Calculated properties

Compound	Symmetry	Method	DOS at the Fermi level [per eV per atom]
Zr3Rh2AuAl3	P-62m	r2SCAN	0.23